DFT results

orthorhombic BaCuScSe3 (Cmcm, orthorhombic), hole-type charge carriers by HSE06 + spin-orbit coupling => maximum power factor per unit relaxation time (PF/τ) at room temperature 4.6 ×10¹⁰ W/(m K² s), maximum power factor per unit relaxation time (PF/τ) at 600 K 14 ×10¹⁰ W/(m K² s), maximum power factor per unit relaxation time (PF/τ) at 900 K 25 ×10¹⁰ W/(m K² s)
Sr2TaN3 (Cmc21), holes by r2SCAN + spin-orbit coupling => maximum power factor per unit relaxation time (PF/τ) at room temperature 9.7 ×10¹⁰ W/(m K² s), maximum power factor per unit relaxation time (PF/τ) at 600 K 17 ×10¹⁰ W/(m K² s), maximum power factor per unit relaxation time (PF/τ) at 900 K 19 ×10¹⁰ W/(m K² s)
half-Heusler IrNbSn, hole-type charge carriers by r2SCAN + spin-orbit coupling (remark: The undoped crystal's own electrons and holes change the coefficient by 10 μV/K or more up to 10¹⁸ per cm³ at 600 K and up to 10¹⁹ at 900 K, and the second set's often at heavier doping and lower temperature too. Those values, of which some even have their sign reversed, hang on the gap, and on giving electrons and holes the same relaxation time. HSE06 gives these bands a gap of 1.24 eV) => maximum power factor per unit relaxation time (PF/τ) at room temperature 36 ×10¹⁰ W/(m K² s), maximum power factor per unit relaxation time (PF/τ) at 600 K 100 ×10¹⁰ W/(m K² s), maximum power factor per unit relaxation time (PF/τ) at 900 K 150 ×10¹⁰ W/(m K² s)
orthorhombic Be2N3P (Cmc21, orthorhombic), conduction electrons by HSE06 + spin-orbit coupling => peak thermoelectric power factor per relaxation time at room temperature for a thermopower magnitude of 100 μV/K or more 3.2 ×10¹⁰ W/(m K² s)
monoclinic Bi2MgO6Pt (P21/c, monoclinic), conduction electrons by HSE06 + spin-orbit coupling => maximum power factor per unit relaxation time (PF/τ) at room temperature 11 ×10¹⁰ W/(m K² s), maximum power factor per unit relaxation time (PF/τ) at 600 K 31 ×10¹⁰ W/(m K² s), maximum power factor per unit relaxation time (PF/τ) at 900 K 47 ×10¹⁰ W/(m K² s)
tetragonal strontium titanium oxide, hole-type charge carriers by r2SCAN + spin-orbit coupling => maximum power factor per unit relaxation time (PF/τ) at room temperature 33 ×10¹⁰ W/(m K² s), maximum power factor per unit relaxation time (PF/τ) at 600 K 69 ×10¹⁰ W/(m K² s), maximum power factor per unit relaxation time (PF/τ) at 900 K 90 ×10¹⁰ W/(m K² s)
orthorhombic MgNb2O4 (Pbcm, orthorhombic), hole-type charge carriers by HSE06 + spin-orbit coupling => maximum power factor per unit relaxation time (PF/τ) at room temperature 3.4 ×10¹⁰ W/(m K² s), maximum power factor per unit relaxation time (PF/τ) at 600 K 9.6 ×10¹⁰ W/(m K² s), maximum power factor per unit relaxation time (PF/τ) at 900 K 18 ×10¹⁰ W/(m K² s)
monoclinic AgO8V3 (P21/m, monoclinic), hole-type charge carriers by r2SCAN + spin-orbit coupling (remark: The undoped crystal's own electrons and holes change the coefficient by 10 μV/K or more up to 10¹⁸ per cm³ at 600 K and up to 10²⁰ at 900 K, and the second set's often at heavier doping and lower temperature too. Those values, of which some even have their sign reversed, hang on the gap, and on giving electrons and holes the same relaxation time. r2SCAN usually makes a gap too narrow. HSE06 gives these bands a gap of 2.04 eV; The holes are so heavy that they may hop rather than move in bands, which the calculation assumes) => maximum power factor per unit relaxation time (PF/τ) at room temperature 8.8 ×10¹⁰ W/(m K² s), maximum power factor per unit relaxation time (PF/τ) at 600 K 8.0 ×10¹⁰ W/(m K² s), maximum power factor per unit relaxation time (PF/τ) at 900 K 7.0 ×10¹⁰ W/(m K² s)